Within r2SCAN+rVV10, Ba$_6$S$_2$Se$_3$Te (C2/m) is found to have a 1D u$_{rms}$(Ba) at 0 K of 0.040 Å, a 1D u$_{rms}$(Te) at 0 K of 0.040 Å, a 1D u$_{rms}$(Se) at 0 K of 0.047 Å and a 1D u$_{rms}$(S) at 0 K of 0.059 Å.
OSSrZn (Cmc2$_1$) was studied in r2SCAN, where its computed E$_g$ (nonpolar reference) equals 2.97 eV.
ordered Rb$_{0.5}$Na$_{0.5}$Br (P4/nmm) was studied in LDA (remark: doubtful), where its hole conductivity effective mass (directional harmonic mean) equals 1.070 m_e.
Within PBEsol, a (110)-oriented surface of GaMn$_2$W (P4/mmm) (t$_{film}$ = 6.3 Å) is found to have an E$_{vac}$ − E$_F$ of 4.86 eV.
Ba$_3$O$_7$Sr$_4$ (Immm) was studied in r2SCAN, where its formation enthalpy equals -2.85 eV/atom.
Mg$_3$MoO$_6$ (R$\bar{3}$) was studied in r2SCAN, where its 1D u$_{rms}$(Mg) at 0 K equals 0.052 Å, its 1D u$_{rms}$(Mo) at 0 K equals 0.033 Å and its 1D u$_{rms}$(O) at 0 K equals 0.056 Å.
Valence-band holes in CuLaSe$_2$ (P2$_1$/c) was studied in HSE06 with spin–orbit coupling, where its Seebeck coefficient at 900 K and a carrier concentration of 1e+18 cm⁻³ equals 587 uV/K, its Seebeck coefficient at 900 K and a carrier concentration of 1e+19 cm⁻³ equals 391 uV/K, its Seebeck coefficient at 900 K and a carrier concentration of 1e+20 cm⁻³ equals 215 uV/K and its Seebeck coefficient at 900 K and a carrier concentration of 1e+21 cm⁻³ equals 98 uV/K.
Cu$_3$Ga$_5$La$_2$ (Ibam) was studied in r2SCAN, where its worst-axis ρ$_{0λ}$ equals 17.4 ×10⁻¹⁶ Ω m².
C6H10ClN3 (C2/c) was studied in r2SCAN+rVV10 shifted to the HSE06 gap, where its direct absorption edge (α = 1 μm⁻¹) equals 4.16 eV, its computed E$_{onset}$ − E$_g$ equals 0.08 eV, its direct absorption edge (α = 10 μm⁻¹) equals 4.22 eV, its α$_{dir}$(589 nm) equals 0.00 per μm and its ideal solar cell efficiency for a 0.5 μm thick absorber with direct absorption only equals 0.0 %.
β-Ta (P4$_2$/mnm) was studied in r2SCAN, where its average net Bader charge per Ta atom equals 0.00 e.
Within r2SCAN, Zr3In3Al2 (P-62m) is found to have a small-sphere absorption in water over the 400–700 nm range of 12 μm²/μm³ and a small-sphere absorption in water over the 700–1350 nm range of 4.4 μm²/μm³.
Within r2SCAN, a (11$\bar{1}$)-oriented surface of AsNbO$_5$ (Cc) is found to have an E$_{surf}$ of 0.91 J/m2.
Within r2SCAN with HSE06 band edges, Cl on O's site in La2AgP2O (C2/m) (remark: further charges may be stable) is found to have a (+1/0) defect level above the top of the valence band of 0.57 eV and a (+1/0) defect level below the bottom of the conduction band of 0.01 eV.
a V$_2$AlC(0001)/ScAs(100) junction was studied in r2SCAN+rVV10, where its ideal work of separation equals 3.06 J/m2, its shortest interfacial contact distance equals 2.46 Å and its contact potential across the interface equals 0.61 eV.
Within r2SCAN with spin–orbit coupling, Bi$_4$I$_2$Ru (I4/m) (remark: The undoped crystal's own electrons and holes change the coefficient by 10 μV/K or more up to 10¹⁹ per cm³ at 600 K and up to 10²⁰ at 900 K, and the second set's often at heavier doping and lower temperature too. Those values, of which some even have their sign reversed, hang on the gap, and on giving electrons and holes the same relaxation time. r2SCAN usually makes a gap too narrow. HSE06 gives these bands a gap of 0.83 eV) is found to have an intrinsic Seebeck coefficient at 600 K with DOS scattering of -513 uV/K and an intrinsic Seebeck coefficient at 900 K with DOS scattering of -365 uV/K.
Within r2SCAN, AuCr$_2$MnN (Pmm2) is found to have a Cr 3d orbital occupancy per atom of 4.9, an occupied Cr 3d band center relative to the Fermi level of -2.28 eV, a Mn 3d orbital occupancy per atom of 5.4, an occupied Mn 3d band center relative to the Fermi level of -3.39 eV, an Au 5d orbital occupancy per atom of 9.6 and an occupied Au 5d band center relative to the Fermi level of -5.25 eV.